Ag₇Ga₂ (P3̄m1, no. 164); r2SCAN-L; conventional cell volume 157.7 Å³; number of formula units Z 1
Ag₂Ni (P3̄m1, no. 164); EAM (force field); cell volume 46.38 Å³; number of atoms in the cell 3
Tl2NbO3F (I4mm); PET-OMat-S (machine-learned potential); unit cell volume 249.4 Å³; number of formula units Z 2
Hg₂SSe (P3m1, no. 156); PET-OMat-S (machine-learned potential); conventional cell volume (4 atoms) 115.7 Å³; volume per atom 28.91 Å³
cubic BaMoO₃; vdW-DF-C09; unit cell volume 65.32 Å³; number of formula units Z 1; volume per atom 13.06 Å³
PO₂Br (Pc, no. 7); r2SCAN+rVV10; cell volume V (8 atoms) 149.4 Å³; volume per atom 18.67 Å³
Cd3HgTe4 (Amm2); HSE06 hybrid DFT; conventional cell volume 596.7 Å³; number of atoms in the cell 16
LiAlS2 (Pna21); PBE0; volume of the conventional unit cell 317.8 Å³; number of atoms in the cell 16
AgTlS₂ (R3̄m, no. 166); PET-OMat-S (machine-learned potential); unit cell volume (hexagonal axes) 252.8 Å³; number of formula units Z 3; volume per atom 21.06 Å³
Mg₂GeAs₂ (Cm, no. 8); HSE06 hybrid DFT; volume of the conventional unit cell (Z = 2) 223.3 Å³; volume per atom 22.33 Å³
Hf₂Sb (I4/mmm, no. 139); r2SCAN meta-GGA; conventional cell volume 130.1 Å³; number of atoms in the cell 6; volume per atom 21.68 Å³
Y₅Ir₃ (P6₃/mcm, no. 193); r2SCAN meta-GGA; cell volume V (Z = 2) 373.9 Å³; volume per atom 23.37 Å³
Sc₂MgRh₂ (Immm, no. 71); r2SCAN meta-GGA; unit cell volume 180.9 Å³; number of formula units Z 2
SnSi₃O₈ (Fmm2, no. 42); rigid-ion Morse (force field); cell volume V 976.8 Å³; number of formula units Z 4; volume per atom 20.35 Å³
Ca₂La₂Ru (P4/mmm, no. 123); mBEEF; unit cell volume 178.5 Å³; number of formula units Z 1; volume per atom 35.70 Å³
Sr₃Ca₂ZnN₃Cl₃ (Cm, no. 8); mBEEF; unit cell volume 500.4 Å³; number of atoms in the cell 24